Q: What does r2SCAN with HSE06 band edges give for the WN–diamond(110) interface (remark: this method failed its lab check)?
A: The ΦBn is 4.23 eV and the ΦBp is 1.06 eV.

Task: estimate the r2SCAN+rVV10 with HSE06 band edges result for RbI(110) contacted by Pt(111), lattice match 4 (remark: this method failed a lab check: a barrier's change between two metals on one substrate).
Answer: ΦBn 2.35 eV and ΦBp 2.26 eV

Q: What does HSE06 give for Y in place of Mo at the interface of MoSi2(110) on Si(001) (1.12×10¹⁴ per cm²) (remark: another sort of site lies lower; an idealized interface; the same calculation in r2SCAN failed its lab check)?
A: The Schottky barrier height for electrons is 0.61 eV and the φB,p is 0.54 eV.

Task: estimate the r2SCAN+rVV10 with HSE06 band edges result for AgLaOS(001) contacted by TiGa3(001) (remark: this method failed a lab check: a barrier's change between two metals on one substrate).
Answer: ΦBn 1.63 eV and ΦBp 0.762 eV

Task: estimate the r2SCAN with HSE06 band edges result for the Rh2Si–Ga2AsP(001) interface (remark: this method failed a lab check: a barrier's change between two contacts on one III–V crystal; this method failed a lab check: a barrier's change between two nitrides or other such compounds on Si or Ge).
Answer: ΦBn 1.09 eV and ΦBp 0.72 eV

Q: What does r2SCAN+rVV10 with HSE06 band edges give for Lu2Ti2O7(100) contacted by TiSi(210) (remark: this method failed a lab check: a barrier's change between two metals on one substrate)?
A: The ΦBn is 0.367 eV and the ΦBp is 3.90 eV.

Task: estimate the r2SCAN+rVV10 with HSE06 band edges result for LaTaO4(100) contacted by Zr(0001) (remark: this method failed a lab check: a barrier's change between two metals on one substrate).
Answer: ΦBn 0.295 eV and ΦBp 4.70 eV

Q: What does r2SCAN+rVV10 with HSE06 band edges give for LiTaO3(11-20) contacted by TiAlN2(001) [rock salt (100)] (remark: this method failed a lab check: a barrier's change between two metals on one substrate)?
A: The ΦBn is 0.31 eV and the ΦBp is 4.93 eV.

Task: estimate the r2SCAN+rVV10 with HSE06 band edges result for the LaAlO3(11−20) (rhombohedral perovskite type)/Pb(001) interface.
Answer: ΦBn 1.56 eV

Task: estimate the r2SCAN+rVV10 with HSE06 band edges result for TbN(100) contacted by TiSi2(010) (Cmcm), lattice match 2 (remark: this method failed a lab check: a barrier's change between two metals on one substrate; 4f levels left out).
Answer: ΦBn -0.249 eV and ΦBp 0.978 eV

Task: estimate the r2SCAN+rVV10 with HSE06 band edges result for NaErS2(10-14) contacted by Pt(100) (remark: this method failed a lab check: a barrier's change between two metals on one substrate; 4f levels left out).
Answer: ΦBn 1.28 eV and ΦBp 1.85 eV

Task: estimate the r2SCAN+rVV10 with HSE06 band edges result for Os(0001) on Nb2O5(111) (B-type pentoxide structure).
Answer: ΦBn 0.54 eV

Task: estimate the r2SCAN+rVV10 with HSE06 band edges result for R-3m PtCoO2(0001) on Fm-3m NaF(100) (remark: this method failed a lab check: a barrier's change between two metals on one substrate).
Answer: ΦBn 2.85 eV and ΦBp 5.99 eV

Task: estimate the r2SCAN+rVV10 with HSE06 band edges result for Pnnm CuSe2(010) on P63mc ZnO(11-20) (remark: this method failed a lab check: a barrier's change between two metals on one substrate).
Answer: ΦBn 1.10 eV and ΦBp 1.42 eV

Task: estimate the r2SCAN+rVV10 with HSE06 band edges result for SnWO4(010) contacted by PtGe2(010) (remark: this method failed a lab check: a barrier's change between two metals on one substrate).
Answer: ΦBn 0.126 eV and ΦBp 1.65 eV

Task: estimate the r2SCAN+rVV10 with HSE06 band edges result for Pm-3m VIr3(100) on R-3m MgCN2(01-12) (remark: this method failed a lab check: a barrier's change between two metals on one substrate).
Answer: ΦBn 2.38 eV and ΦBp 2.65 eV

Q: What does r2SCAN with HSE06 band edges give for the HfSi–c-BN(001) interface (remark: this method failed its lab check)?
A: The ΦBn is 3.39 eV and the ΦBp is 2.39 eV.

Task: estimate the r2SCAN+rVV10 with HSE06 band edges result for LaSeF(10-10) contacted by Pd3Te2(110) (remark: this method failed a lab check: a barrier's change between two metals on one substrate).
Answer: ΦBn 1.43 eV and ΦBp 1.02 eV

Task: estimate the r2SCAN with HSE06 band edges result for the ZrOs2–AlN(10-10) interface (remark: this method failed its lab check).
Answer: ΦBn 2.65 eV and ΦBp 2.96 eV

Task: estimate the r2SCAN with HSE06 band edges result for the TiCr2–InGaP2(110) interface (remark: this method failed its lab check).
Answer: ΦBn 0.96 eV and ΦBp 0.78 eV

Q: What does r2SCAN+rVV10 with HSE06 band edges give for KHoS2(0001) contacted by Hf2S(0001), lattice match 3 (remark: this method failed a lab check: a barrier's change between two metals on one substrate; 4f levels left out)?
A: The ΦBn is 2.92 eV and the ΦBp is 0.262 eV.

Task: estimate the r2SCAN+rVV10 with HSE06 band edges result for cubic GaN(100) contacted by Mn2Au(001) (remark: this method failed a lab check: a barrier's change between two metals on one substrate).
Answer: ΦBn 0.611 eV and ΦBp 2.39 eV

Task: estimate the r2SCAN+rVV10 with HSE06 band edges result for NdRhO3(001) contacted by V(100) (remark: this method failed a lab check: a barrier's change between two metals on one substrate; 4f levels left out).
Answer: ΦBn 0.936 eV and ΦBp 1.33 eV

Task: estimate the r2SCAN+rVV10 with HSE06 band edges result for CaGa4O7(20-1) contacted by Bi(0001) (remark: this method failed a lab check: a barrier's change between two metals on one substrate).
Answer: ΦBn 1.54 eV and ΦBp 2.95 eV